Simulation summary

| formula | space group | system | theory | result |
|---|---|---|---|---|
| CuCdO2 | C2/m | start: HSE06 | spin-polarised G0W0 from HSE06 (with r2SCAN+U's spin-orbit coupling added) | QP band gap E$_{g}$ (G0W0/HSE06, with SOC) 2.30 eV; exchange splitting of the conduction band minimum from G0W0 on top of HSE06 including spin-orbit coupling 0.00 eV; energy of the lowest unoccupied d state above the CBM (G0W0 on HSE06, with SOC) 1.24 eV |
| tetragonal intermetallic RuZn$_{4}$ | I4/m | - | r2SCAN meta-GGA | average partial charge on ruthenium by Bader partitioning -0.63 e; average partial charge on zinc by Bader partitioning 0.16 e |
| ZrTi2Te4 | C2/m | - | r2SCAN+rVV10 | Te 5p orbital occupancy per atom 4.5; occupied Te 5p band centre relative to E$_{F}$ -3.68 eV |
| triclinic CsMoAs$_{2}$O$_{8}$ | P-1 | - | r2SCAN+U | electron density-of-states effective mass 3.8 m0; effective density of states in the conduction band at room temperature 1.9e+20 cm^-3; CB1–CB2 separation within the CBM spin channel 0.39 eV; ΔE from CBM to opposite-spin CBM 0.52 eV; m$_{h}$ 6.3 m0; hole density-of-states effective mass 6.4 m0 |